First-principles data

crystal, space group, theory, result, lab value
rock-salt ZrC, Fm-3m, "phonons alone in r2SCAN, at 300 K", "mean free path of electrons at 300 K in r2SCAN, with any correction for spin-orbit coupling 20.5 nm; phonon-limited resistivity at 300 K 18.22 μΩ cm", resistivity 42 μΩ cm (298 K)
BaSr2Zn4, Immm, "phonons alone in r2SCAN, at 300 K", "mean free path of electrons at 300 K in r2SCAN, with any correction for spin-orbit coupling 4.7 nm; phonon-limited resistivity at 300 K in r2SCAN, with any correction for spin-orbit coupling 49.64 μΩ cm", -
Hf3BeN, Cmcm, "the Boltzmann equation for a metal (on r2SCAN's electron-phonon coupling, with PBEsol's spin-orbit correction)", "mean free path of electrons at 300 K in r2SCAN, with any correction for spin-orbit coupling 2.9 nm; phonon-limited resistivity at 300 K 55.53 μΩ cm; resistivity at 300 K of a square wire 8 nm wide in r2SCAN, with any correction for spin-orbit coupling 36.8 μΩ cm; Drude lifetime of the electrons at 300 K in r2SCAN, with any correction for spin-orbit coupling 6.5 fs; ratio of the highest to the lowest resistivity by direction in r2SCAN, with any correction for spin-orbit coupling 3.10; phonon-limited resistivity at 300 K along the best direction in r2SCAN, with any correction for spin-orbit coupling 30.82 μΩ cm", -
Hf2BeB3, P6/mmm, "the Boltzmann equation for a metal (on r2SCAN's electron-phonon coupling, with PBEsol's spin-orbit correction)", "mean free path of electrons at 300 K in r2SCAN, with any correction for spin-orbit coupling 15.3 nm; phonon-limited resistivity at 300 K 9.72 μΩ cm; resistivity at 300 K of a square wire 8 nm wide in r2SCAN, with any correction for spin-orbit coupling 23.2 μΩ cm; Drude lifetime of the electrons at 300 K in r2SCAN, with any correction for spin-orbit coupling 19.3 fs; ratio of the highest to the lowest resistivity by direction in r2SCAN, with any correction for spin-orbit coupling 1.36; phonon-limited resistivity at 300 K along the best direction in r2SCAN, with any correction for spin-orbit coupling 8.86 μΩ cm", -
WRu7, P-6m2, "the Boltzmann equation for a metal (on r2SCAN's electron-phonon coupling, with PBEsol's spin-orbit correction)", "mean free path of electrons at 300 K in r2SCAN, with any correction for spin-orbit coupling 6.9 nm; phonon-limited resistivity at 300 K in r2SCAN, with any correction for spin-orbit coupling 15.37 μΩ cm; resistivity at 300 K of a square wire 8 nm wide in r2SCAN, with any correction for spin-orbit coupling 21.1 μΩ cm; Drude lifetime of the electrons at 300 K in r2SCAN, with any correction for spin-orbit coupling 9.6 fs; ratio of the highest to the lowest resistivity by direction 1.19; phonon-limited resistivity at 300 K along the best direction 13.73 μΩ cm", -
CaNiIn4, Cmcm, "phonons alone in r2SCAN, at 300 K", "mean free path of electrons at 300 K in r2SCAN, with any correction for spin-orbit coupling 12.1 nm; phonon-limited resistivity at 300 K in r2SCAN, with any correction for spin-orbit coupling 13.91 μΩ cm", -